Computed values

Crystal & Space group & Functional & Remark & Result \\
\hline
FePd4 & No. 87 & r2SCAN & - & energy above hull 26 meV/atom; cohesive energy 4.34 eV/atom; states at Fermi level 0.82 per eV per atom; unenhanced Sommerfeld coefficient 9.65 mJ/(mol K²); density 11.01 g/cm³ \\
Pt6Ni5Al & No. 12 & PBEsol+DMFT & - & electronic heat capacity coefficient γ 76.80 mJ/(mol K²) \\
Ti2NbMn2 & No. 63 & r2SCAN & - & energy above hull 60 meV/atom; cohesive energy 4.49 eV/atom; states at Fermi level 0.56 per eV per atom; unenhanced Sommerfeld coefficient 6.60 mJ/(mol K²); density 6.95 g/cm³ \\
PtPdSn4 & No. 123 & PBEsol+DMFT & - & electronic heat capacity coefficient γ 4.986 mJ/(mol K²) \\
amorphous 50.4Ta2O5·49.6BaO & - & r2SCAN+rVV10 & a learned potential made the glass & vibrational entropy at 300 K 2.83 k_B per atom; zero-point energy 65.2 meV/atom \\
ordered Ba0.25Ca0.75Zn & No. 123 & r2SCAN & - & energy above hull 69 meV/atom; cohesive energy 1.95 eV/atom; states at Fermi level 0.69 per eV per atom; unenhanced Sommerfeld coefficient 3.24 mJ/(mol K²); density 4.01 g/cm³ \\
BaZn2SbAs & P4/nmm & r2SCAN & - & energy above hull 125 meV/atom; cohesive energy 2.71 eV/atom; states at Fermi level 0.23 per eV per atom; unenhanced Sommerfeld coefficient 2.70 mJ/(mol K²); density 6.32 g/cm³; formation energy with spin-orbit coupling -0.631 eV/atom \\
CoPt2Ni & No. 123 & PBEsol+DMFT & - & electronic heat capacity coefficient γ 49.04 mJ/(mol K²) \\